First-principles data

## Ca3NiMnO6 (R-3c)
DFT-HSE06 results
calculated bandgap: 4.1 eV

## GaMo2ReO8 (Cm)
DFT-HSE06 results
calculated bandgap: 2.2 eV